formula	space group	system	functional	result
cubic TiRb2F6	-	(110) slab, outermost layer 2 F, subsurface Rb2TiF2, from the bulk band edges	r²SCAN	surface electron affinity 3.56 eV
TiBaS4	C2/c	(001) slab, 5.6 Å film	GGA-PBEsol	surface electron affinity 3.65 eV
PtLa2BaO5	P4/mbm	(100) slab, outermost layer La, subsurface 2 O, from the bulk band edges	r²SCAN	surface electron affinity 0.50 eV
TlLi2Cl3	-	thin film exposing the (010) face, about 8 Å thick (on the ordered crystal's own axes), with Rb for the outermost Tl	optB88-vdW	electron affinity 2.00 eV
MgCaSbI	-	2D form, two layers, turned 180°, I over I	r²SCAN	electron affinity 3.55 eV
Ba3In2P4O16	P2_1/c	(100) slab, outermost layer O (out of PO), subsurface O, P (out of PO) and O, from the bulk band edges	HSE	surface electron affinity 3.95 eV
Ni2GeO4	Fd-3m	(311) slab, outermost layer half a layer of Ni, subsurface 4 O, from the bulk band edges	r2SCAN+U	surface electron affinity 3.84 eV
EuH2	Pnma	(010) slab, 5.4 Å film	HSE	surface electron affinity 1.10 eV
AlLiSi2O6	C2/c	(11-1) slab, outermost layer Li, subsurface O, from the bulk band edges	HSE	surface electron affinity 1.39 eV
Be2LiNa2F7	P-42_1m	(100) slab, outermost layer LiF, subsurface F, from the bulk band edges	r²SCAN	surface electron affinity 1.02 eV
MgCrF6	R-3	(01-12) surface, ending in F over 2 F, from the bulk band edges	r2SCAN+U	surface electron affinity 8.01 eV
PbLi2GeSe4	I-42m	(100) slab, 3.4 Å film	optB86b-vdW	surface electron affinity 4.00 eV
C4H8Cl2NpO3	C2/c	(001) surface, ending in HCl over H, from the bulk band edges	HSE	surface electron affinity 5.45 eV
ordered Sr0.5Ca1.5Sn	Pmc2_1	(011) slab, outermost layer Ca, subsurface Sn and Ca, from the bulk band edges	HSE	surface electron affinity 2.39 eV
Ba3Hf2TiO9	P-3m1	(01-11) surface, ending in Hf2TiO6 over Ba3O3, from the bulk band edges	r²SCAN	surface electron affinity 3.14 eV
K2NaCoC6N6	P2_1/c	(001) slab, outermost layer N, subsurface K and C, from the bulk band edges	HSE	surface electron affinity 1.37 eV
BaAu2(SO4)4	C2/m	(10-1) surface, ending in 2 O over 2 O and S2O2, from the bulk band edges	HSE	surface electron affinity 5.74 eV
tetragonal ZrSrO3	I4/mcm	(110) slab, outermost layer Sr2O2, subsurface O, from the bulk band edges	r²SCAN	surface electron affinity 0.38 eV
C8H12MgN2O8	P2_1/c	(001) slab, outermost layer half a layer of O, subsurface H, 2 H, O, C, CHO, CH2N, MgC2O2, CH2N, CHO, C, O, 2 H, H, 2 O and H, from the bulk band edges	r2SCAN+rVV10	surface electron affinity 2.59 eV
ZrOS	P2_13	(210) slab, outermost layer O, subsurface O and S, from the bulk band edges	HSE	surface electron affinity 3.59 eV
C6H12N2NiO6	P21	(100) surface, ending in H (out of CH2) over half a plane of H, OH (out of COH), C (out of COH), half a plane of H, CH (out of CH2), C, H and N, from the bulk band edges	HSE	surface electron affinity 1.93 eV
Si2BAs	I-42d	(101) slab, outermost layer half a layer of Si, subsurface As, from the bulk band edges	HSE	surface electron affinity 4.48 eV
AgBiF4	P4/mmm	(001) surface, ending in half a plane of Ag over 2 F, from the bulk band edges	HSE	surface electron affinity 2.14 eV
In2CuAgS4	I-4	(101) slab, outermost layer S, subsurface In, from the bulk band edges	HSE	surface electron affinity 4.88 eV
CaSnO3	Imma	(121) surface, ending in 2 O over O, from the bulk band edges	HSE	surface electron affinity 3.59 eV
Ag4SiO4	P4_2/n	(001) slab, 4.6 Å film	GGA-PBEsol	surface electron affinity 5.35 eV
MoW2Se2S4	P-6m2	(0001) slab, outermost layer S, subsurface W, S and Se, from the bulk band edges	r2SCAN+rVV10	surface electron affinity 4.23 eV
SnMnGeO6	P4_2nm	(110) slab, outermost layer 2 O, subsurface O, from the bulk band edges	HSE	surface electron affinity 5.76 eV
C30H26Cu3N4O10	P-1	(01-1) surface, ending in H (out of CH) over H (out of CH2), half a plane of H, C, C (out of CH) and 2 H, from the bulk band edges	r2SCAN+rVV10	surface electron affinity 4.00 eV
pinchite (Hg5O4Cl2)	-	(130) slab, outermost layer Cl (out of Hg2Cl), subsurface Cl, HgO2, 2 O, Hg, 2 Hg (out of Hg2Cl) and 2 Hg, from the bulk band edges	r²SCAN	surface electron affinity 6.22 eV
ordered Zr0.5Ti0.5O2	P2/c	(010) slab, outermost layer 2 O, subsurface Zr, from the bulk band edges	HSE	surface electron affinity 4.23 eV
LiPF6	Fm-3m	(110) slab, 12.9 Å film	r²SCAN	surface electron affinity 1.51 eV